First-principles data

When orthorhombic cesium dicyanamide (CsC<sub>2</sub>N<sub>3</sub>) [Imm2, #44] is calculated with r²SCAN+rVV10, the volume is 23 Å³ per atom.